r2SCAN+rVV10 gives Y4AsPTe2 in P2/m a ΔH_f of -1.80 eV/atom. DFT-HSE06 predicts that the Y-Co compound YCo in P6_3/mmc has a ΔH_f of -0.22 eV/atom. DFT-PBEsol predicts that C2 Ge2 Mo1 Ta3 in P3m1 has a ΔH_f of -0.47 eV/atom. BEEF-vdW predicts that As1 Ba1 Bi1 O6 in P312 has a ΔH_f of -1.59 eV/atom. DFT-r2SCAN predicts that barium calcium aluminum germanide (Ba2CaAlGe2) in Ibam has a ΔH_f of -0.58 eV/atom. DFT-PBEsol gives CaAuP in P63/mmc a ΔH_f of -0.93 eV/atom. SevenNet-l3i5 (machine-learned potential) predicts that Ga2 Ir1 Li2 Ni2 Ru1 in P-4m2 (2 + 2 superlattice) has a ΔH_f of -0.28 eV/atom. DFT (LDA) gives ordered Ga0.8Al0.2P0.2As0.8 in R3m (remark: doubtful: it includes the strain energy of another functional's geometry) a ΔH_f of -0.35 eV/atom. DFT-r2SCAN predicts that Ag1 As1 O3 in R-3 has a ΔH_f of -0.98 eV/atom. r2SCAN+U predicts that Cs2MnCr3F12 in R-3m has a ΔH_f of -3.04 eV/atom. DFT-PBEsol gives dizirconium silicide in I4/mcm a ΔH_f of -0.85 eV/atom. Experimentally, it has a formation enthalpy of -210 kJ/mol (298 K). SevenNet-0 (machine-learned potential) gives Ag4Hg2Sn2SeS7 in P1 a ΔH_f of -0.24 eV/atom.